* Mn2VGe in P4/mmm, no. 123: r2SCAN energy above hull 8 meV/atom, cohesive energy 3.99 eV/atom, states at Fermi level 0.45 per eV per atom, unenhanced Sommerfeld coefficient 4.24 mJ/(mol K²), density 6.88 g/cm³
* HfZr2InN in P4/mmm, no. 123: r2SCAN energy above hull 100 meV/atom, cohesive energy 5.91 eV/atom, states at Fermi level 0.69 per eV per atom, unenhanced Sommerfeld coefficient 8.20 mJ/(mol K²), density 8.95 g/cm³, formation energy with spin-orbit coupling -0.930 eV/atom
* Ta3MoS6 in P6322: r2SCAN energy above hull 21 meV/atom, cohesive energy 5.87 eV/atom, states at Fermi level 0.10 per eV per atom, unenhanced Sommerfeld coefficient 2.3 mJ/(mol K²), density 7.79 g/cm³, formation energy with spin-orbit coupling -1.140 eV/atom
* VIrPt2 in P4/mmm, no. 123: r2SCAN energy above hull 60 meV/atom, cohesive energy 6.26 eV/atom, states at Fermi level 0.93 per eV per atom, unenhanced Sommerfeld coefficient 8.80 mJ/(mol K²), density 18.23 g/cm³, formation energy with spin-orbit coupling -0.465 eV/atom
* La4IrZn in F-43m, no. 216: r2SCAN energy above hull 11 meV/atom, cohesive energy 4.51 eV/atom, states at Fermi level 0.70 per eV per atom, unenhanced Sommerfeld coefficient 9.90 mJ/(mol K²), density 7.68 g/cm³, formation energy with spin-orbit coupling -0.450 eV/atom
* Sr4Au2Bi5 in P2/m, no. 10: r2SCAN+rVV10 energy above hull 128 meV/atom, cohesive energy 3.27 eV/atom, states at Fermi level 0.40 per eV per atom, unenhanced Sommerfeld coefficient 10.3 mJ/(mol K²), density 8.69 g/cm³, formation energy with spin-orbit coupling -0.727 eV/atom
* SrPtSi in P213, no. 198: r2SCAN energy above hull 0.0 meV/atom, cohesive energy 5.14 eV/atom, states at Fermi level 0.17 per eV per atom, unenhanced Sommerfeld coefficient 1.23 mJ/(mol K²), density 7.48 g/cm³, formation energy with spin-orbit coupling -1.078 eV/atom
* MnPdCuGa in F-43m, no. 216: r2SCAN energy above hull 50 meV/atom, cohesive energy 3.86 eV/atom, states at Fermi level 0.36 per eV per atom, unenhanced Sommerfeld coefficient 3.40 mJ/(mol K²), density 8.80 g/cm³
* FeNi2AuN in P4/mmm, no. 123: r2SCAN energy above hull 0.0 meV/atom, cohesive energy 4.53 eV/atom, states at Fermi level 0.60 per eV per atom, unenhanced Sommerfeld coefficient 7.05 mJ/(mol K²), density 11.27 g/cm³, formation energy with spin-orbit coupling -0.101 eV/atom
* Nd2Mn3Cu9P7 in P-6: r2SCAN energy above hull 0.0 meV/atom, states at Fermi level 0.09 per eV per atom, unenhanced Sommerfeld coefficient 4.4 mJ/(mol K²), density 6.77 g/cm³, net moment without 4f moments 4.8 μB per formula unit
* PdCd2Ga in P63/mmc, no. 194: r2SCAN energy above hull 2 meV/atom, cohesive energy 2.60 eV/atom, states at Fermi level 0.23 per eV per atom, unenhanced Sommerfeld coefficient 2.12 mJ/(mol K²), density 9.01 g/cm³
* Pd3Pt2Ag in P4/mmm, no. 123: r2SCAN energy above hull 20 meV/atom, cohesive energy 4.46 eV/atom, states at Fermi level 1.19 per eV per atom, unenhanced Sommerfeld coefficient 16.80 mJ/(mol K²), density 14.71 g/cm³, formation energy with spin-orbit coupling -0.044 eV/atom
* CrB-type scandium monosilicide (ScSi): r2SCAN energy above hull 0.0 meV/atom, cohesive energy 5.22 eV/atom, states at Fermi level 0.49 per eV per atom, unenhanced Sommerfeld coefficient 2.28 mJ/(mol K²), density 3.35 g/cm³ [experimental value: density 3.36 g/cm³ (CrB type)]
* Sr2PtCu3As4 in P-4m2, no. 115: r2SCAN energy above hull 110 meV/atom, cohesive energy 3.88 eV/atom, states at Fermi level 0.40 per eV per atom, unenhanced Sommerfeld coefficient 9.4 mJ/(mol K²), density 7.53 g/cm³, formation energy with spin-orbit coupling -0.628 eV/atom
* Rh5Al6 in Immm, no. 71: r2SCAN energy above hull 24 meV/atom, cohesive energy 5.50 eV/atom, states at Fermi level 0.29 per eV per atom, unenhanced Sommerfeld coefficient 7.6 mJ/(mol K²), density 7.25 g/cm³
* Ba6Sr3Pd in R-3m, no. 166: r2SCAN energy above hull 0.0 meV/atom, cohesive energy 2.34 eV/atom, states at Fermi level 0.93 per eV per atom, unenhanced Sommerfeld coefficient 21.9 mJ/(mol K²), density 3.40 g/cm³
* PrZn11 in I41/amd, no. 141: r2SCAN energy above hull 0.0 meV/atom, states at Fermi level 0.23 per eV per atom, unenhanced Sommerfeld coefficient 6.4 mJ/(mol K²), density 7.65 g/cm³ [experimental value: density 7.35 g/cm³ (BaCd11 type, X-ray density, X-ray powder diffraction)]
* CoRuAl2 in Fm-3m: r2SCAN energy above hull 0.0 meV/atom, cohesive energy 5.19 eV/atom, states at Fermi level 0.28 per eV per atom, unenhanced Sommerfeld coefficient 2.64 mJ/(mol K²), density 7.17 g/cm³
* La3GaN in Imma, no. 74: r2SCAN+rVV10 energy above hull 0.0 meV/atom, cohesive energy 5.08 eV/atom, states at Fermi level 0.47 per eV per atom, unenhanced Sommerfeld coefficient 5.60 mJ/(mol K²), density 6.48 g/cm³
* platinum monoboride (PtB) in I4/mmm, no. 139: r2SCAN energy above hull 0.0 meV/atom, cohesive energy 6.16 eV/atom, states at Fermi level 0.09 per eV per atom, unenhanced Sommerfeld coefficient 0.40 mJ/(mol K²), density 12.5 g/cm³, formation energy with spin-orbit coupling -0.198 eV/atom [experimental value: PtB (hexagonal, P63/mmc): density 17.25 g/cm³ (theoretical density)]
* Ni4Cu4Zn in I4/mmm, no. 139: r2SCAN energy above hull 39 meV/atom, cohesive energy 3.98 eV/atom, states at Fermi level 0.55 per eV per atom, unenhanced Sommerfeld coefficient 11.61 mJ/(mol K²), density 9.23 g/cm³
* ErMo2Al4 in I4/mmm, no. 139: r2SCAN energy above hull 3 meV/atom, states at Fermi level 0.44 per eV per atom, unenhanced Sommerfeld coefficient 7.21 mJ/(mol K²), density 6.51 g/cm³
* Hf3ZnAl2 in P4/mmm, no. 123: r2SCAN energy above hull 94 meV/atom, cohesive energy 4.94 eV/atom, states at Fermi level 0.82 per eV per atom, unenhanced Sommerfeld coefficient 11.58 mJ/(mol K²), density 9.91 g/cm³, formation energy with spin-orbit coupling -0.318 eV/atom
* Ba6Te5 in C2/m: r2SCAN+rVV10 energy above hull 42 meV/atom, cohesive energy 4.23 eV/atom, states at Fermi level 0.47 per eV per atom, unenhanced Sommerfeld coefficient 12.3 mJ/(mol K²), density 4.78 g/cm³, formation energy with spin-orbit coupling -1.874 eV/atom
* Ba4IrGa3 in Pmm2: r2SCAN energy above hull 48 meV/atom, cohesive energy 3.40 eV/atom, states at Fermi level 0.79 per eV per atom, unenhanced Sommerfeld coefficient 14.96 mJ/(mol K²), density 5.90 g/cm³, formation energy with spin-orbit coupling -0.422 eV/atom
* FePd6Cu5 in Cmmm, no. 65: r2SCAN energy above hull 0.0 meV/atom, cohesive energy 4.22 eV/atom, states at Fermi level 0.30 per eV per atom, unenhanced Sommerfeld coefficient 8.5 mJ/(mol K²), density 10.52 g/cm³
* La4Cu3Au in Pmm2, no. 25: r2SCAN energy above hull 22 meV/atom, cohesive energy 4.18 eV/atom, states at Fermi level 0.74 per eV per atom, unenhanced Sommerfeld coefficient 13.92 mJ/(mol K²), density 7.58 g/cm³, formation energy with spin-orbit coupling -0.339 eV/atom
* HfZr4Rh in C2/m, no. 12: r2SCAN energy above hull 68 meV/atom, cohesive energy 6.01 eV/atom, states at Fermi level 0.85 per eV per atom, unenhanced Sommerfeld coefficient 11.94 mJ/(mol K²), density 8.53 g/cm³, formation energy with spin-orbit coupling -0.251 eV/atom
* Zr4ZnC2 in Cmcm: r2SCAN energy above hull 33 meV/atom, cohesive energy 6.33 eV/atom, states at Fermi level 0.46 per eV per atom, unenhanced Sommerfeld coefficient 7.63 mJ/(mol K²), density 6.56 g/cm³
* TiPd4In3 in P4/mmm, no. 123: r2SCAN energy above hull 13 meV/atom, cohesive energy 4.12 eV/atom, states at Fermi level 0.56 per eV per atom, unenhanced Sommerfeld coefficient 10.48 mJ/(mol K²), density 10.01 g/cm³
* Ho3InN in Pm-3m: r2SCAN energy above hull 0.0 meV/atom, states at Fermi level 0.36 per eV per atom, unenhanced Sommerfeld coefficient 4.25 mJ/(mol K²), density 9.60 g/cm³
* BaAu in Pm-3m, no. 221: r2SCAN energy above hull 27 meV/atom, cohesive energy 3.49 eV/atom, states at Fermi level 0.81 per eV per atom, unenhanced Sommerfeld coefficient 3.82 mJ/(mol K²), density 8.75 g/cm³, formation energy with spin-orbit coupling -0.749 eV/atom